Calculated properties

hexagonal ReCoP<sub>2</sub> in P6<sub>3</sub>/mmc
functional: r2SCAN meta-GGA
calculated band gap: 0.00 eV

CdTe (dopant: Ag, doping density: 10^16.5/cm³, growth: 900 °C at anion share 1)
functional: VASP (PBEsol with hybrid band edges)
log10 of the holes per cm³: 17.28
log10 of the compensating charge per cm³: 16.43

Ti5Nb2In2B10 in P3m1, no spin
functional: GGA-PBE
volume: 11.1 Å³/atom

GaPNSb in P3m1
functional: SevenNet-0 (machine-learned potential)
remark: doubtful: it relaxed to a cell whose proportions differ from the given one's by over 8%
formation energy: -0.01 eV/atom